Simulation summary

Q: What does PBE give for NbAl2 in I4/mmm?
A: The conventional cell volume is 98.87 Å³ and the number of formula units Z is 2.

Q: What does r2SCAN give for BaGa4O7 in Pmn21?
A: The volume of the conventional unit cell is 343.1 Å³, the number of atoms in the cell is 24 and the volume per atom is 14.30 Å³.

Task: estimate the r2SCAN result for Os4Be2Si3 in Cmmm.
Answer: cell volume V (Z = 4) 425.9 Å³

Q: What does HISS+SOC give for Ga3AsSb2 in P3m1?
A: The unit cell volume is 158.1 Å³, the number of atoms in the cell is 6 and the volume per atom is 26.34 Å³.

Task: estimate the LDA result for PbSnO2 in P4mm.
Answer: cell volume (Z = 1) 70.24 Å³

Q: What does PBEsol give for B2 NiTi in Pm-3m?
A: The unit cell volume is 26.18 Å³, the number of atoms in the cell is 2 and the volume per atom is 13.09 Å³.

Q: What does r2SCAN give for AgCuPdO2 in C2/m?
A: The volume of the conventional unit cell (Z = 16) is 1030 Å³ and the volume per atom is 12.87 Å³.

Task: estimate the PET-MAD-S 1.6 (machine-learned potential) result for In4AsP3 in P-43m.
Answer: unit cell volume (8 atoms) 211.1 Å³

Q: What does MACE-MPA-0 (machine-learned potential) give for In4N3Br3 in Cm?
A: The conventional cell volume (20 atoms) is 500.7 Å³.

Task: estimate the PBEsol result for ZnOsO4 in P2/c.
Answer: unit cell volume 129.9 Å³, number of formula units Z 2 and volume per atom 10.82 Å³

Q: What does r2SCAN+rVV10 give for Zr5P2S4 in R-3m?
A: The volume of the conventional unit cell (hexagonal axes, Z = 3) is 638.2 Å³.

Task: estimate the r2SCAN+rVV10 result for FrVS3 in P-1.
Answer: conventional cell volume 279.2 Å³ and number of atoms in the cell 10

Task: estimate the MS1 result for scheelite CaWO4.
Answer: cell volume V 322.1 Å³ and number of atoms in the cell 24

Task: estimate the LDA result for AlBNAs in P-6m2.
Answer: volume of the unit cell (Z = 1) 65.60 Å³

Task: estimate the r2SCAN result for Pd8InAl2 in C2/m.
Answer: cell volume (Z = 2) 332.0 Å³

Q: What does MACE-MPA-0+D3(BJ) (machine-learned potential) give for K2CaH2Br2 in P4/mmm?
A: The unit cell volume (7 atoms) is 191.9 Å³.